{"formula": "Al5ZrY4", "sg": "P4/mmm", "xc": "r2SCAN meta-GGA", "real part of the dielectric function at 633 nm": -1.6, "absorptive part ε2 of the complex permittivity for 633 nm light": 30}
{"formula": "ScMgAgF6", "sg": "P-31c", "xc": "r2SCAN meta-GGA", "Vzz(Ag) [×10²¹ V/m²]": 0.23, "silver electric field gradient (EFG) asymmetry parameter": 0.00, "Vzz(Mg) [×10²¹ V/m²]": 0.46, "magnesium electric field gradient (EFG) asymmetry parameter": 0.00, "absolute value of eQV_zz/h at the magnesium nucleus [MHz]": 2.21, "highest pure quadrupole resonance frequency of magnesium [MHz]": 0.662}
{"formula": "SiS2 (silicon disulfide)", "sg": "P4_2/nmc", "xc": "DFT-LDA", "shear modulus (VRH average) [GPa]": 22.44, "Hill-averaged Young's modulus [GPa]": 56.94, "elastic stiffness c11 [GPa]": 194.7, "elastic stiffness c12 [GPa]": -6.64, "elastic stiffness c13 [GPa]": 13.32}
{"formula": "Ba4B2ON4", "sg": "Cmce", "case": "C incorporated on the N sublattice", "xc": "HSE06 hybrid DFT", "E(+/0) - E_VBM [eV]": 0.77, "E_CBM - E(+/0) [eV]": 3.23, "E(0/-) - E_VBM [eV]": 1.63, "E_CBM - E(0/-) [eV]": 2.37}
{"formula": "AuAgCu", "sg": "P2_1/m", "xc": "r2SCAN meta-GGA", "occupation n_3d per Cu atom": 9.8, "occupied Cu 3d band center relative to the Fermi level [eV]": -2.52, "occupation n_4d per Ag atom": 9.9, "occupied Ag 4d band center relative to the Fermi level [eV]": -4.78, "occupation n_5d per Au atom": 9.8, "occupied Au 5d band center relative to the Fermi level [eV]": -4.67}
{"formula": "Mn2TbBaO5", "sg": "P4/nmm", "xc": "r2SCAN+U", "Pugh ratio (K/G)": 1.79, "longitudinal sound velocity [km s⁻¹]": 5.79, "sound velocity vT (shear mode) [km s⁻¹]": 3.28, "average speed of sound [km s⁻¹]": 3.65, "Debye temperature [K]": 460, "minimal lattice thermal conductivity (k_min) [W m⁻¹ K⁻¹]": 1.2}
{"formula": "AgTi4(PO4)6", "sg": "P-1", "case": "(001) surface, ending in Ti (out of TiO2) over 2 O (out of TiO2) and O", "xc": "r2SCAN meta-GGA", "sphere-integrated magnetisation of the outermost silver atoms [μ_B]": 0.49}
{"formula": "In6TiSc5", "sg": "Immm", "xc": "r2SCAN meta-GGA", "occupation n_3d per Sc atom": 1.9, "occupied Sc 3d band center relative to the Fermi level [eV]": -1.49, "occupation n_3d per Ti atom": 2.9, "occupied Ti 3d band center relative to the Fermi level [eV]": -1.33, "occupation n_5s per In atom": 1.1, "occupied In 5s band center relative to the Fermi level [eV]": -5.98}